With rSCAN, we obtain for CsAgPo (P4/nmm, no. 129) a cell volume of 232.6 Å³, a number of formula units Z of 2 and a volume per atom of 38.76 Å³.
With DFT (r2SCAN), we obtain for CaLa3Mg5 (P-3m1) a cell volume (72 atoms) of 2186 Å³.
Calculations on CoPd2InSb (P-6m2) with DFT (PBEsol) yield a cell volume (5 atoms) of 85.05 Å³ and a volume per atom of 17.01 Å³.
With DFT (r2SCAN), we obtain for L12 Pt$_{3}$Al a cell volume (Z = 1) of 58.80 Å³.
With DFT (r2SCAN), we obtain for ScHfGe4 (Amm2) a cell volume of 216.8 Å³ and a number of atoms in the cell of 12.
Calculations on Li2TiN2 (P-3m1) with DFT (r2SCAN) yield a cell volume (5 atoms) of 43.88 Å³.
Calculations on ordered Sr$_{0.5}$Ca$_{0.5}$Au (Amm2, no. 38) with DFT (r2SCAN) yield a cell volume (8 atoms) of 218.9 Å³.
Calculations on Hf$_{3}$Ag$_{3}$Sn$_{2}$ (P4mm, no. 99) with DFT (LDA) yield a cell volume (8 atoms) of 151.2 Å³.
Calculations on NaSrAs (F$\bar{4}$3m, no. 216) with MS2 yield a cell volume (12 atoms) of 370.9 Å³ and a volume per atom of 30.91 Å³.
With DFT (r2SCAN), we obtain for Gd2S3-type Sc$_{2}$O$_{3}$ a cell volume of 206.4 Å³ and a number of atoms in the cell of 20.
Calculations on Sn$_{2}$HfZrO$_{6}$ (P4/mmm, no. 123) with DFT (PBEsol) yield a cell volume of 139.1 Å³ and a number of formula units Z of 1.
Calculations on Zn2KAs2 (I4/mmm) with rev-vdW-DF2 yield a cell volume of 229.8 Å³, a number of formula units Z of 2 and a volume per atom of 22.98 Å³.
With DFT (r2SCAN), we obtain for TiW$_{3}$ (Fm$\bar{3}$m, no. 225) a cell volume (Z = 4) of 252.3 Å³ and a volume per atom of 15.77 Å³.
Calculations on Cd$_{3}$In$_{3}$P$_{3}$SeS$_{2}$ (Cm, no. 8) with MACE-MPA-0 (machine-learned potential) yield a cell volume of 643.9 Å³ and a number of formula units Z of 2.
Calculations on CaF2-type CoSi$_{2}$ with GFN1-xTB (tight binding) yield a cell volume of 164.1 Å³ and a number of formula units Z of 4.
With HSE06+D3, we obtain for LiTiO(AsO$_{4}$) (C2/c, no. 15) a cell volume of 350.1 Å³ and a number of formula units Z of 4.
Calculations on ordered Mg$_{0.5}$Hg$_{0.5}$S$_{0.75}$Se$_{0.25}$ (Cmm2, no. 35) with MACE-MPA-0 (machine-learned potential) yield a cell volume (16 atoms) of 417.6 Å³.
Calculations on Rb$_{2}$SBr$_{4}$ (I4/mmm, no. 139) with DFT (r2SCAN) yield a cell volume of 528.9 Å³, a number of formula units Z of 2 and a volume per atom of 37.78 Å³.
With DFT (r2SCAN), we obtain for MnFe$_{2}$PtB$_{2}$ (Cmm2, no. 35) (remark: doubtful) a cell volume of 249.6 Å³ and a number of formula units Z of 4.
With r2SCAN+rVV10, we obtain for Cs$_{6}$GaBi$_{3}$ (P2$_{1}$/m, no. 11) a cell volume (20 atoms) of 909.4 Å³ and a volume per atom of 45.47 Å³.
With MACE-MPA-0 (machine-learned potential), we obtain for CoGeSi (P63/mmc) a cell volume (Z = 2) of 87.48 Å³.
Calculations on AgCuZnSiTe4 (I-4) with r2SCAN+rVV10 yield a cell volume (16 atoms) of 443.8 Å³.
With PET-MAD-S 1.6 (machine-learned potential), we obtain for In$_{6}$As$_{5}$Sb (P3m1, no. 156) a cell volume of 353.2 Å³, a number of formula units Z of 1 and a volume per atom of 29.43 Å³.
With DFT (PBEsol), we obtain for Hf$_{5}$C$_{4}$N (R$\bar{3}$m, no. 166) a cell volume (hexagonal axes, Z = 3) of 362.8 Å³.